r2SCAN with HSE06 band edges run on La2WO6 (Pmn21), interstitial W finished: number of unpaired electrons per defect of charge 0 = 0.00
r2SCAN run on MnNi4 (I4/m) finished: magnitude of the Ni quadrupole coupling constant = 9.43 MHz, highest pure quadrupole resonance frequency of nickel = 4.74 MHz